Calculated properties

r²SCAN gives Mn3NiSi4 (P21) a signed distance to the hull of all other phases (positive above) of 28 meV/atom. r²SCAN predicts that PdCdAs (I4/mmm) has a signed distance to the hull of all other phases (positive above) of 38 meV/atom and a DOS at E_F of 0.27 per eV per atom.